Computed values

r2SCAN+U gives NiNbF6 in P-1 a unit cell volume of 106.2 Å³ and a number of atoms in the cell of 8.

PET-OMat-S (machine-learned potential) predicts that Cr3MnO8 in Cm has a unit cell volume of 277.0 Å³ and a number of atoms in the cell of 24.

DFT-r2SCAN gives Y2PdN2 in I4/mmm a unit cell volume of 150.9 Å³ and a number of atoms in the cell of 10.

DFT-r2SCAN gives Li2TiTaAl4 in P4/mmm a unit cell volume of 122.2 Å³, a number of formula units Z of 1 and a volume per atom of 15.28 Å³.

DFT-PBE predicts that TiNiSi4 in R-3m has a unit cell volume (hexagonal axes) of 267.6 Å³, a number of atoms in the cell of 18 and a volume per atom of 14.86 Å³.

DFT-PBEsol gives CSi3 in Cmcm a unit cell volume (Z = 4) of 233.3 Å³.

DFT-PBEsol gives Bi4SeS in Pc a unit cell volume of 338.7 Å³ and a number of atoms in the cell of 12.

DFT-PBEsol gives CsKS in Pnma a unit cell volume of 405.4 Å³, a number of atoms in the cell of 12 and a volume per atom of 33.78 Å³.

DFT-r2SCAN gives PmAuSb in P63/mmc a unit cell volume of 306.7 Å³ and a number of atoms in the cell of 12.

PBE+U gives cobalt(II) fluoride in P42/mnm a unit cell volume (Z = 2) of 73.62 Å³.

r2SCAN+rVV10 gives MgAlAsSe in R3m a unit cell volume (hexagonal axes) of 291.2 Å³ and a number of atoms in the cell of 12.

DFT-r2SCAN gives Be2GeSiN4 in I-42m a unit cell volume of 140.0 Å³ and a number of formula units Z of 2.

DFT-r2SCAN gives PbSnSeTe in C2/m a unit cell volume of 493.8 Å³ and a number of atoms in the cell of 16.

DFT-r2SCAN predicts that ZnTi6N4 in P63/mmc has a unit cell volume of 255.0 Å³, a number of atoms in the cell of 22 and a volume per atom of 11.59 Å³.

DFT-r2SCAN predicts that Cu3VTeS3 in R3m has a unit cell volume (hexagonal axes) of 500.2 Å³, a number of atoms in the cell of 24 and a volume per atom of 20.84 Å³.

DFT-r2SCAN gives strontium fluoroiodide in Pnma a unit cell volume (Z = 4) of 338.4 Å³.

DFT-r2SCAN predicts that bismuth oxide in Ama2 has a unit cell volume (20 atoms) of 401.4 Å³.

DFT-PBEsol predicts that CuNbS3 in R-3 has a unit cell volume (hexagonal axes, 30 atoms) of 516.8 Å³.

vdW-DF-cx+U predicts that vanadium(II) chloride in C2/m has a unit cell volume (6 atoms) of 132.2 Å³.

DFT-r2SCAN gives Li3Sb5O13 in P1 a unit cell volume (Z = 1) of 273.4 Å³ and a volume per atom of 13.02 Å³.

DFT-HSE06 gives LaMnSi in P4/nmm (remark: doubtful) a unit cell volume (6 atoms) of 138.5 Å³.

DFT-r2SCAN predicts that Zr6Co2Ir in Immm has a unit cell volume (Z = 4) of 682.9 Å³ and a volume per atom of 18.97 Å³.

DFT-PBEsol predicts that CaMg3 in Fm-3m has a unit cell volume of 406.7 Å³ and a number of formula units Z of 4.

DFT-PBE gives HgSnBi2 in R3m a unit cell volume (hexagonal axes) of 481.3 Å³ and a number of formula units Z of 3.